Calculated properties

r²SCAN predicts that orthorhombic Mg2Al4Si5O18 (space group Cccm) (T/K = 300) has a cubic force at classical thermal amplitudes (% of harmonic) of 13, a percent of heat-carrying phonon scattering due to four-phonon processes of 8 and a percent of lattice heat conduction due to interband phonon tunneling of 12. r2SCAN+rVV10 predicts that monoclinic Mn2HfSe6 (space group C2/m) (T/K = 300) has a cubic force at classical thermal amplitudes (% of harmonic) of 18, a percent of heat-carrying phonon scattering due to four-phonon processes of 6 and a percent of lattice heat conduction due to interband phonon tunneling of 1. r²SCAN gives orthorhombic dicobalt germanide (space group Pnma) (T/K = 600) a cubic force at classical thermal amplitudes (% of harmonic) of 27, a percent of heat-carrying phonon scattering due to four-phonon processes of 13 and a percent of lattice heat conduction due to interband phonon tunneling of 21. r²SCAN predicts that hexagonal MgCrN2 (space group P6_3/mmc) (T/K = 600) has a cubic force at classical thermal amplitudes (% of harmonic) of 14, a percent of heat-carrying phonon scattering due to four-phonon processes of 5 and a percent of lattice heat conduction due to interband phonon tunneling of 2.